First-principles data

r²SCAN predicts that shandite-type Pd3Tl2S2 has a net spin moment of 0.00 Bohr magnetons per atom.

r²SCAN+D4 predicts that Y2PtN2 (space group I4/mmm) has a net spin moment of 0.00 Bohr magnetons per atom.

r²SCAN predicts that BaAl2 (space group P6/mmm) has a net spin moment of 0.00 Bohr magnetons per atom.

r²SCAN predicts that Cs2Po (space group Fm-3m) has a net spin moment of 0.00 Bohr magnetons per atom.

r²SCAN predicts that ordered Cs0.5Rb0.5AuH2 (space group R-3m) has a net spin moment of 0.00 Bohr magnetons per atom.

r²SCAN+U gives RbCoO2 (space group P4/nmm) a net spin moment of 0.00 Bohr magnetons per atom.

r²SCAN+U gives barium monoferrite (space group Cc) a net spin moment of 0.00 Bohr magnetons per atom.

r²SCAN gives ReMnAl4 (space group P6422) a net spin moment of 0.36 Bohr magnetons per atom.